First-principles data

MgPdAg (#194) by DFT (r2SCAN) → absolute value of eQV_zz/h at the palladium nucleus 36.1 MHz, highest NQR transition frequency for Pd 10.8 MHz, silver electric field gradient (V<sub>zz</sub>) -1.55 ×10²¹ V/m², EFG asymmetry (Ag) 0.00
Pd3CuZn2 (P4/mmm), neutral Zn-on-Pd antisite (next to 4 Cu, 6 Pd and 4 Zn), 24-atom cell by DFT (PBEsol) → DOS within ~0.4 eV of E<sub>F</sub> 0.332 states/eV per atom
perovskite CaZrS<sub>3</sub> (#62), calcium antisite on the zirconium site (Ca<sub>Zr</sub>) by DD-RSH-CAM (remark: further charges may be stable) → (0/-2) level relative to the valence band maximum 0.52 eV, (0/-2) level's depth below the conduction band minimum 1.70 eV
Ta<sub>2</sub>Ir<sub>6</sub>B (#225) by DFT (r2SCAN) → bulk modulus K 332 GPa
BaLaAl (Cmcm) by DFT (r2SCAN) → ΔH<sub>f</sub> -0.23 eV per atom
Ba<sub>2</sub>HfZrN<sub>4</sub> (#99) by r2SCAN shifted to the HSE06 gap → computed blueshift of the absorption onset from the bandgap 0.01 eV, direct-transition absorption onset at α = 10 × 10⁴ cm⁻¹ 2.96 eV, absorption coefficient at 589 nm from direct transitions 0.00 per μm, ideal PCE at 0.5 μm absorber thickness (direct transitions only) 18.3 %
KTlO2 (R-3m) by DFT (r2SCAN) → NN Tl–O separation 2.32 Å, NN K–O separation 2.72 Å
CoCu<sub>5</sub>Al(11-20) surface (#160), t<sub>film</sub> = 6.4 Å by DFT (r2SCAN) → mean NN distance 2.438 Å, slab thickness between the outermost nuclei 5.740 Å, min. internuclear distance 2.281 Å
CsNaBe<sub>2</sub>F<sub>6</sub> (#15) by DFT (r2SCAN) → absolute value of eQV_zz/h at the sodium nucleus 2.91 MHz, highest NQR transition frequency for Na 1.61 MHz, beryllium electric field gradient (V<sub>zz</sub>) -0.46 ×10²¹ V/m², EFG asymmetry (Be) 0.32, absolute value of eQV_zz/h at the beryllium nucleus 0.590 MHz, highest NQR transition frequency for Be 0.300 MHz
Na<sub>6</sub>PO<sub>5</sub>Br (#216) by HSE06+BSE → exciton binding energy (lowest direct state) 0.987 eV, lowest dipole-allowed exciton energy 3.005 eV, n at 589 nm including e–h interaction 1.729
Ta<sub>4</sub>GaGeC<sub>2</sub> (#187) by DFT (r2SCAN) → absolute value of eQV_zz/h at the germanium nucleus 55.0 MHz, highest NQR transition frequency for Ge 9.17 MHz, carbon electric field gradient (V<sub>zz</sub>) 0.01 ×10²¹ V/m²
Ag<sub>2</sub>AuF<sub>8</sub> (#12) by DFT (r2SCAN) → silver electric field gradient (V<sub>zz</sub>) 8.12 ×10²¹ V/m², EFG asymmetry (Ag) 0.47
Mg<sub>3</sub>Pt<sub>6</sub>Co<sub>2</sub>Ni (#12) by DFT (r2SCAN) → ΔH<sub>f</sub> -0.49 eV per atom
Y3Cu3Al8 (Immm) by DFT (r2SCAN) → bulk modulus K 88 GPa
Ba<sub>2</sub>TeSe<sub>3</sub> (#71) by r2SCAN+rVV10 → bandwidth of hyperbolic dispersion 1.94 eV, mean imaginary part of the interband dielectric function from 800 to 2500 nm 0.33
hexagonal La<sub>2</sub>O<sub>3</sub>, nitrogen–strontium defect pair (N<sub>O</sub>–Sr<sub>La</sub>) by DFT (r2SCAN) (remark: N_O–Sr_La(+6) may not be converged) → metastable (+6/+5) level relative to the valence band maximum -0.02 eV
chalcopyrite CuInTe<sub>2</sub>, indium interstitial (In<sub>i</sub>), optimal growth conditions for forming the defect by r2SCAN+rVV10 with HSE06 band edges → charge-state +2 formation energy (E<sub>F</sub> at the VB maximum) 1.69 eV, charge-state +1 formation energy (E<sub>F</sub> at the VB maximum) 2.21 eV, charge-state -1 formation energy (E<sub>F</sub> at the VB maximum) 3.95 eV
BaSr4Pd2 (Ima2) by DFT (r2SCAN) → barium electric field gradient (V<sub>zz</sub>) 4.71 ×10²¹ V/m², EFG asymmetry (Ba) 0.06, absolute value of eQV_zz/h at the barium nucleus 26.9 MHz, highest NQR transition frequency for Ba 13.4 MHz
KLaO2 (R-3m), electrons by r2SCAN+SOC → S at carrier concentration 1e+18 cm⁻³ and T = 900 K -719 uV/K, S at carrier concentration 1e+19 cm⁻³ and T = 900 K -521 uV/K, S at carrier concentration 1e+20 cm⁻³ and T = 900 K -325 uV/K, S at carrier concentration 1e+21 cm⁻³ and T = 900 K -146 uV/K
TlLuTe<sub>2</sub>(10-17) surface (#166) by r2SCAN+rVV10 → surface energy 0.44 J m⁻²
Mg3MoN3 (Cmcm) by hybrid DFT (HSE06) → computed E<sub>g</sub> 0.44 eV
Ba<sub>6</sub>SrZr(BO<sub>3</sub>)<sub>6</sub> (#148) by DFT (r2SCAN) → 1D u<sub>rms</sub>(Ba) at 298 K 0.094 Å, 1D u<sub>rms</sub>(Sr) at 298 K 0.088 Å, 1D u<sub>rms</sub>(Zr) at 298 K 0.071 Å, 1D u<sub>rms</sub>(B) at 298 K 0.086 Å, 1D u<sub>rms</sub>(O) at 298 K 0.103 Å
Ce2Br5F2 (Cmmm) by r2SCAN+U → computed E<sub>g</sub> 0.00 eV
Ca<sub>2</sub>Mn<sub>2</sub>Si<sub>4</sub>O<sub>11</sub>(OH)<sub>4</sub>·2H<sub>2</sub>O (#5) by r2SCAN+U → E<sub>hull</sub> 15 meV per atom, ρ 2.87 g/cm³; vs lab value: Ca2Mn2Si4O11(OH)4(H2O)2 (ruizite): density 2.89 g/cm³ (calculated from X-ray cell)
BaCaMnF<sub>7</sub> (#14) by r2SCAN+U shifted to the HSE06 gap → direct-transition absorption onset at α = 1 × 10⁴ cm⁻¹ 3.96 eV, computed blueshift of the absorption onset from the bandgap 0.04 eV, direct-transition absorption onset at α = 10 × 10⁴ cm⁻¹ 7.03 eV, absorption coefficient at 589 nm from direct transitions 0.00 per μm, ideal PCE at 0.5 μm absorber thickness (direct transitions only) 0.0 %
Y<sub>2</sub>Co(SO<sub>4</sub>)<sub>2</sub>(TeO<sub>3</sub>)<sub>2</sub> (#2), 300 K by r2SCAN+U → frequency below which phonons contribute 50% of κ<sub>L</sub> in 100 nm grains 53 cm⁻¹
Ni<sub>3</sub>Zn (#139) by DFT (r2SCAN) → modulus of rigidity (G) 80.1 GPa, tensile modulus 211 GPa, Poisson's ratio 0.32, ρ 9.09 g/cm³, incompressibility K 192 GPa, universal anisotropy factor A<sub>U</sub> 1.4
AgSnCl<sub>6</sub> (#12) by r2SCAN+rVV10 → E<sub>hull</sub> 2 meV per atom, cohesive energy 2.77 eV per atom, ρ 3.60 g/cm³, formation energy per atom including spin-orbit coupling -0.951 eV per atom
Sc2NiIr (P4/mmm) by DFT (r2SCAN) → spectral position of the reflectivity minimum 490 nm, dip reflectivity R<sub>dip</sub> 31 %
Hg<sub>2</sub>PoTe (#123), tin substituting for polonium (Sn<sub>Po</sub>), on 1 of 8 sublattice sites by DFT (PBEsol) (remark: doubtful) → substitutional energy 0.05 eV
BaSr<sub>3</sub>O<sub>4</sub> (#65) by hybrid DFT (HSE06) → computed smallest direct gap 4.16 eV, bandgap calculated with spin–orbit coupling (SOC) 4.11 eV
C<sub>6</sub>H<sub>4</sub>Ag<sub>2</sub>N<sub>2</sub>O<sub>5</sub> (#14), vacancy on the nitrogen sublattice (V<sub>N</sub>), position 4e, fractional coordinates 0.26, 0.2, 0.68, with the crystal's decomposition phases as atomic reservoirs by r2SCAN+rVV10 with HSE06 band edges (remark: further charges may be stable) → formation energy for E<sub>F</sub> in the middle of the band gap 0.87 eV